Simulation summary

According to r2SCAN meta-GGA, ZnGa2SnN4 (space group Cmc21) has a volume of the unit cell of 395.5 Å³ and a number of atoms in the cell of 32. According to r2SCAN meta-GGA, Mg3O2Se (space group Cc) has a unit cell volume of 369.8 Å³ and a number of formula units Z of 4. According to DFT (PBEsol), RhNiSi2Ge2 (space group Cm) has a volume of the unit cell (12 atoms) of 180.6 Å³. According to r2SCAN meta-GGA, Y4InC2Bi (space group P-6m2) has a cell volume V (8 atoms) of 183.2 Å³. At the r2SCAN meta-GGA level, BaLa2In2O7 (space group P42/mnm) shows a unit cell volume of 734.4 Å³, a number of formula units Z of 4 and a volume per atom of 15.30 Å³. According to HSE06 hybrid DFT, trirutile zinc tantalate has a volume of the unit cell of 207.3 Å³ and a number of atoms in the cell of 18. According to r2SCAN meta-GGA, Na3BaLaO4 (space group Cm) has a cell volume of 313.7 Å³, a number of atoms in the cell of 18 and a volume per atom of 17.43 Å³. According to r2SCAN meta-GGA, HfZrTiNiPd3As4 (space group Pm) has a unit cell volume of 187.6 Å³ and a number of formula units Z of 1. According to DFT-LDA, K4H3Br (space group Pmmm) has a cell volume V (Z = 1) of 197.0 Å³. At the vdW-DF2 level, ErAu2 (space group I4/mmm) shows a unit-cell volume of 137.7 Å³ and a number of formula units Z of 2. According to r2SCAN+rVV10, CdSn2Br6 (space group C2/m) has a conventional cell volume (Z = 2) of 526.3 Å³. At the r2SCAN+rVV10 level, K2PbSnBr2Cl4 (space group P21/c) shows a cell volume of 628.6 Å³ and a number of atoms in the cell of 20. At the DFT (PBEsol) level, CsLaSi2O6 (space group P4/mmm) shows a cell volume of 107.3 Å³ and a number of atoms in the cell of 10. According to HISS, Co4CdInGe4 (space group C2/m) has a volume of the conventional unit cell of 289.7 Å³, a number of formula units Z of 2 and a volume per atom of 14.48 Å³. At the r2SCAN+D3(BJ)-ATM level, KAgSe (space group P4/nmm) shows a cell volume of 152.6 Å³, a number of formula units Z of 2 and a volume per atom of 25.44 Å³. At the GFN1-xTB (tight binding) level, ordered In0.6Al0.4P (space group R3m) shows a conventional cell volume (hexagonal axes, 30 atoms) of 728.4 Å³ and a volume per atom of 24.28 Å³.